tantalum manganese aluminum carbide (TaMn2AlC2) (P63/mmc, hexagonal), double counting: fixed, bands: r2scan, kelvin: 600
functional: r2SCAN+DMFT at 600 K with a fixed double counting
magnetic ions' share of the states at the poorer edge of the gap by DMFT, taken as 0 if there is no gap or a wide band sets it: 0.00 %

potassium lanthanum titanium oxide (KLaTi2O6) (C2/m, monoclinic), +2% [010] uniaxial strain, lateral dimensions fixed
functional: HSE06
calculated band gap: 5.15 eV